Calculated properties

crystal & symmetry & functional & remark & result \\
\hline
delafossite cuprous ferrite & - & r2SCAN+U+rVV10 & - & cell volume (hexagonal axes) 136.2 Å³; number of formula units Z 3; volume per atom 11.35 Å³ \\
AlBN$_{2}$ & R3m & DFT-PBEsol & - & unit-cell volume (hexagonal axes, Z = 6) 196.0 Å³ \\
CuP$_{3}$O$_{8}$ & C2/m & SevenNet-0+D3(BJ) (machine-learned potential) & doubtful: it relaxed to a cell whose proportions differ from the given one's by over 8% & conventional cell volume (Z = 2) 281.4 Å³ \\
Cs$_{2}$WSe$_{4}$ & Pnma & r2SCAN+rVV10 & - & cell volume V 1011 Å³; number of formula units Z 4 \\